We ran rev-vdW-DF2 on TaMoS3Se (Pmc21) and found that its calculated bandgap is 0.00 eV.
We ran r2SCAN meta-GGA on Rh3Pt8Cu2 (P-1) and found that its Rh 4d projected DOS at the Fermi level (states/eV per Rh atom) is 2.08, its Pt 5d projected DOS at the Fermi level (states/eV per Pt atom) is 1.25 and its Cu 3d projected DOS at the Fermi level (states/eV per Cu atom) is 0.51.
We ran r2SCAN meta-GGA on orthorhombic YMg4Ir (Pmma, No. 51) and found that its closest Mg–Ir contact distance is 2.64 Å and its closest Y–Ir contact distance is 2.75 Å.
We ran r2SCAN meta-GGA on C40 CrSi2 (P6222) (+1% uniaxial strain along [0001], other dimensions held) and found that its mean NN distance is 2.471 Å, its d_min(Cr–first shell) is 2.473 Å and its maximum distance from Cr to its first-shell neighbors is 2.525 Å.
We ran DFT (PBEsol) on Zr2Ga3 (Fdd2) and found that its total magnetic moment per atom is 0.00 μB per atom.
We ran r2SCAN meta-GGA on tetragonal CaRhIrAl2 (P4/nmm, No. 129) and found that its intraband plasma frequency is 3.99 eV, its square root of the mean-square Fermi velocity is 5.67 ×10⁵ m/s, its ρλ is 18.3 ×10⁻¹⁶ Ω m², its lowest free-carrier plasma energy is 2.97 eV, its maximum plasma energy ħω_p is 4.42 eV and its ρλ product along the best axis is 15.1 ×10⁻¹⁶ Ω m².
We ran r²SCAN+rVV10 on monoclinic TiSe3 (P2_1/m, No. 11) and found that its average on-site IFC (Ti) is 168 N/m and its average on-site IFC (Se) is 124 N/m.
We ran HSE06 + spin-orbit coupling on electron carriers in rhombohedral Bi2Sn3Te2S4 (R-3m, No. 166) and found that its absolute Seebeck coefficient S(T = 600 K) at doping level N = 1e+19 cm⁻³ is -112 uV/K and its absolute Seebeck coefficient S(T = 600 K) at doping level N = 1e+20 cm⁻³ is -84 uV/K.
We ran r²SCAN with HSE06 band edges on antimony at the germanium position in monoclinic ZnGeAsP (Cc, No. 9) and found that its (+/0) CTL above the VBM is 1.24 eV, its (+/0) CTL below the CBM is 0.37 eV, its (0/-) CTL above the VBM is 1.52 eV and its (0/-) CTL below the CBM is 0.09 eV.
When orthorhombic AgScSnS4 (Imma, No. 74) is calculated with HSE06 + spin-orbit coupling, the undoped Seebeck coefficient at 600 K in the density-of-states scattering model is -758 uV/K and the undoped Seebeck coefficient at 900 K in the density-of-states scattering model is -503 uV/K.
We ran r2SCAN meta-GGA on trigonal LaSnSbO6 (P312, No. 149) and found that its closest Sb–O contact distance is 1.99 Å, its closest Sn–O contact distance is 2.07 Å and its closest La–O contact distance is 2.47 Å.
We ran r²SCAN+rVV10 on Nb0.94Si0.06O2.47 glass (remark: a learned potential made the glass) and found that its harmonic heat capacity at 100 K is 0.205 J/g·K, its harmonic heat capacity at 150 K is 0.309 J/g·K, its harmonic heat capacity at 200 K is 0.388 J/g·K, its harmonic heat capacity at 250 K is 0.448 J/g·K, its harmonic heat capacity at 300 K is 0.493 J/g·K and its harmonic heat capacity at 400 K is 0.553 J/g·K.
When BaCaMg4Bi4 (P-3m1) is calculated with r2SCAN meta-GGA, the calculated bandgap is 1.07 eV.
We ran r2SCAN meta-GGA on monoclinic Hg2Al3GaTe8 (C2, No. 5) and found that its m_e* is 0.17 m_0.
We ran HSE06 hybrid DFT on tetragonal Ta2NbMo3 (110) (P4/mmm, No. 123) (4.5 Å thick) and found that its electron work function is 4.53 eV.
We ran r2SCAN meta-GGA on Ba2Sr7 (P-31m) and found that its G is 6.1 GPa, its elastic modulus is 15.3 GPa, its transverse contraction ratio is 0.26, its density ρ is 2.77 g/cm³, its bulk modulus is 10.6 GPa and its elastic anisotropy index Aᵁ is 4.5.